First-principles data

r2SCAN shifted to the HSE06 gap run on triclinic O13 Te2 W2 Y2 (P-1) finished: refractive index in the long-wavelength limit = 2.12, electronic dielectric constant = 4.49, refractive index at a wavelength of 589 nm = 2.18, zero-frequency electronic birefringence Δn(0) = 0.079, Δn(589 nm) = 0.089, constringence = 28
r2SCAN+U shifted to the HSE06 gap run on monoclinic Co1 Cr1 F6 Tl1 (Cm) finished: refractive index in the long-wavelength limit = 1.63, electronic dielectric constant = 2.64, refractive index at a wavelength of 589 nm = 1.65, zero-frequency electronic birefringence Δn(0) = 0.008, Δn(589 nm) = 0.008, constringence = 39
r2SCAN shifted to the HSE06 gap run on trigonal B2 Ba1 F2 O6 Zn3 (P-3) finished: refractive index in the long-wavelength limit = 1.71, electronic dielectric constant = 2.91, refractive index at a wavelength of 589 nm = 1.72, zero-frequency electronic birefringence Δn(0) = 0.053, Δn(589 nm) = 0.056, constringence = 66
r2SCAN+U shifted to the HSE06 gap run on triclinic F8 Fe4 Li2 O3 (P-1) finished: refractive index in the long-wavelength limit = 1.73, electronic dielectric constant = 3.00, refractive index at a wavelength of 589 nm = 1.78, zero-frequency electronic birefringence Δn(0) = 0.154, Δn(589 nm) = 0.185, constringence = 19
r2SCAN shifted to the HSE06 gap run on cubic Mg(NO₃)₂ (magnesium nitrate) (Pa-3) finished: refractive index in the long-wavelength limit = 1.60, electronic dielectric constant = 2.57, refractive index at a wavelength of 589 nm = 1.63, constringence = 39, direct absorption onset at α = 1 μm⁻¹ = 5.95 eV, theoretical offset of the absorption onset above the band gap = 0.00 eV
r2SCAN+U+rVV10 shifted to the HSE06 gap run on monoclinic Cl8 Cs1 Fe2 Pu1 (C2) finished: refractive index in the long-wavelength limit = 1.69, electronic dielectric constant = 2.85, refractive index at a wavelength of 589 nm = 1.71, zero-frequency electronic birefringence Δn(0) = 0.047, Δn(589 nm) = 0.049, constringence = 34
r2SCAN+U shifted to the HSE06 gap run on cubic Ba2 Ni1 O6 Pu1 (Fm-3m) finished: refractive index in the long-wavelength limit = 2.23, electronic dielectric constant = 4.98, refractive index at a wavelength of 589 nm = 2.33, direct absorption onset at α = 1 μm⁻¹ = 2.75 eV, theoretical offset of the absorption onset above the band gap = 0.26 eV, direct absorption onset at α = 10 μm⁻¹ = 3.93 eV
r2SCAN+rVV10 shifted to the HSE06 gap run on monoclinic Th(C₂O₄)₂·4H₂O (C2/c) finished: refractive index in the long-wavelength limit = 1.62, electronic dielectric constant = 2.64, refractive index at a wavelength of 589 nm = 1.64, zero-frequency electronic birefringence Δn(0) = 0.090, Δn(589 nm) = 0.098, constringence = 49
r2SCAN shifted to the HSE06 gap run on Na3ErTm2S6 (C2/m) finished: refractive index in the long-wavelength limit = 2.20, electronic dielectric constant = 4.86, refractive index at a wavelength of 589 nm = 2.30, zero-frequency electronic birefringence Δn(0) = 0.110, Δn(589 nm) = 0.135, constringence = 17
r2SCAN shifted to the HSE06 gap run on Li2GdIO6 (R-3) finished: refractive index in the long-wavelength limit = 1.84, electronic dielectric constant = 3.37, refractive index at a wavelength of 589 nm = 1.86, zero-frequency electronic birefringence Δn(0) = 0.034, Δn(589 nm) = 0.036, constringence = 45
r2SCAN+U shifted to the HSE06 gap run on FeSbO4 (I-4m2) finished: refractive index in the long-wavelength limit = 2.01, electronic dielectric constant = 4.03, refractive index at a wavelength of 589 nm = 2.07, zero-frequency electronic birefringence Δn(0) = 0.007, Δn(589 nm) = 0.022, constringence = 21
r2SCAN+rVV10 shifted to the HSE06 gap run on triclinic NaCmCl₄ (P-1) finished: refractive index in the long-wavelength limit = 1.76, electronic dielectric constant = 3.09, refractive index at a wavelength of 589 nm = 1.78, zero-frequency electronic birefringence Δn(0) = 0.027, Δn(589 nm) = 0.029, constringence = 48
r2SCAN+rVV10 shifted to the HSE06 gap run on Cm2SnI2 (P-3m1) finished: refractive index in the long-wavelength limit = 3.81, electronic dielectric constant = 14.5, refractive index at a wavelength of 589 nm = 2.33, zero-frequency electronic birefringence Δn(0) = 1.282, Δn(589 nm) = 1.324, direct absorption onset at α = 1 μm⁻¹ = 0.60 eV
r2SCAN+U shifted to the HSE06 gap run on monoclinic Co2 O6 Sr3 (C2/c) finished: refractive index in the long-wavelength limit = 2.11, electronic dielectric constant = 4.47, refractive index at a wavelength of 589 nm = 2.22, zero-frequency electronic birefringence Δn(0) = 0.221, Δn(589 nm) = 0.299, constringence = 12
r2SCAN shifted to the HSE06 gap run on orthorhombic Be1 O4 Rb1 V1 (Pna2₁) finished: refractive index in the long-wavelength limit = 1.81, electronic dielectric constant = 3.29, refractive index at a wavelength of 589 nm = 1.85, zero-frequency electronic birefringence Δn(0) = 0.012, Δn(589 nm) = 0.014, constringence = 29
r2SCAN+rVV10 shifted to the HSE06 gap run on orthorhombic C₁₂H₁₂CdO₆ (C222₁) finished: refractive index in the long-wavelength limit = 1.85, electronic dielectric constant = 3.41, refractive index at a wavelength of 589 nm = 1.94, zero-frequency electronic birefringence Δn(0) = 0.141, Δn(589 nm) = 0.202, constringence = 10